At the DFT-r2SCAN level, Zr3Pt2Ni intermetallic (P21/m) shows a unit cell volume of 220.0 Å³, a number of atoms in the cell of 12 and a volume per atom of 18.33 Å³.

At the DFT-r2SCAN level, PdPt14Sn intermetallic (Amm2) shows a cell volume V (Z = 2) of 497.0 Å³.

At the PET-MAD-S 1.6 (machine-learned potential) level, AgAsSe2 (R-3m) shows a unit cell volume (hexagonal axes) of 258.5 Å³ and a number of formula units Z of 3.

At the DFT (LDA) level, NbVNi4 intermetallic (Pmmn) shows a unit cell volume (12 atoms) of 137.6 Å³ and a volume per atom of 11.47 Å³.

According to DFT-r2SCAN, copper aluminum telluride (CuAlTe2) (Ama2) has a volume of the conventional unit cell of 878.5 Å³ and a number of atoms in the cell of 32.

At the DFT-r2SCAN level, lithium gallium sulfide (LiGaS2) (P-4m2) shows a volume of the unit cell of 78.88 Å³ and a number of atoms in the cell of 4.

At the MACE-MPA-0+D3(BJ) (machine-learned potential) level, NaCaSbCl6 (P312) shows a conventional cell volume (9 atoms) of 248.2 Å³.

According to DFT (LDA), La2Ag4PbGa intermetallic (R-3m) has a cell volume (hexagonal axes, 24 atoms) of 516.5 Å³.

At the PET-OMat-S (machine-learned potential) level, indium aluminum antimonide (In3AlSb4) (Pmm2) shows a unit cell volume of 278.7 Å³ and a number of formula units Z of 1.

According to DFT-r2SCAN, Nb3VSi2C2 (P3m1) has a volume of the conventional unit cell of 106.1 Å³ and a number of formula units Z of 1.

According to DFT-r2SCAN, calcium palladium silicide (Ca2PdSi) (P21/m) has a unit cell volume of 197.4 Å³ and a number of formula units Z of 2.

According to PBEsol+D3, low cristobalite (SiO2) has a unit-cell volume (Z = 4) of 146.6 Å³.

According to DFT-HSE06, double perovskite Ba2LuTaO6 has a conventional cell volume of 589.4 Å³ and a number of formula units Z of 4.

At the Stillinger-Weber (force field) level, Hg2SSe (P3m1) shows a cell volume V of 106.3 Å³ and a number of formula units Z of 1.

According to PET-OMat-S (machine-learned potential), CuAuSn intermetallic (I4/mmm) has a conventional cell volume of 224.6 Å³ and a number of atoms in the cell of 12.

According to TM, Hf4ZrRh intermetallic (P4/mmm) has a cell volume V of 122.0 Å³ and a number of atoms in the cell of 6.

According to DFT-r2SCAN, HfZn3 intermetallic (P63/mmc) has a unit cell volume of 125.1 Å³ and a number of formula units Z of 2.

According to r²SCAN+U+rVV10, potassium silver molybdenum chloride (KAg2MoCl8) (P-1) has a unit cell volume of 294.6 Å³, a number of atoms in the cell of 12 and a volume per atom of 24.55 Å³.

At the r²SCAN+rVV10 level, (OF2)(SF6) (P1) shows a unit cell volume (10 atoms) of 126.5 Å³.

At the CHGNet 0.3.0+D3(BJ) (machine-learned potential) level, GaInO3 (R3c) shows a cell volume (hexagonal axes, 30 atoms) of 335.7 Å³ and a volume per atom of 11.19 Å³.

At the SevenNet-0 (machine-learned potential) level, lanthanum yttrium scandium oxide (LaYSc2O6) (R3) shows a conventional cell volume (hexagonal axes, Z = 3) of 446.0 Å³.

At the DFT-PBE level, Pb2TeS (P4/mmm) shows a cell volume V (4 atoms) of 128.0 Å³.

According to DFT-PBE, GeSb2Te4 (I-4m2) has a unit cell volume (14 atoms) of 453.6 Å³.

At the DFT-r2SCAN level, ZnCN2 (I-42d) shows a unit cell volume of 417.9 Å³ and a number of atoms in the cell of 32.